Formula & Symmetry & Theory & abs. cross section per particle volume (small sphere in water, 400–700 nm) [μm²/μm³] & abs. cross section per particle volume (small sphere in water, 700–1350 nm) [μm²/μm³] \\
\hline
HfTi$_3$ & Pmmn & DFT (r2SCAN) & 12 & 3.8 \\
Chevrel phase LiMo$_6$S$_8$ & - & DFT (r2SCAN) & 10 & 4.1 \\